Sr4Ru2CoNiSi4 in I-42m by r2SCAN meta-GGA → volume of the unit cell 579.5 Å³, number of atoms in the cell 24
TaMoIr$_2$ in I$\bar{4}$m2 by MS-B86bl → cell volume V (8 atoms) 121.5 Å³, volume per atom 15.18 Å³
MoNb$_2$Si$_2$ in P4/mbm by GGA-PBEsol → unit-cell volume 150.9 Å³, number of formula units Z 2
ZrMnIrGe in F$\bar{4}$3m by SevenNet-l3i5 (machine-learned potential) → conventional cell volume (Z = 4) 240.5 Å³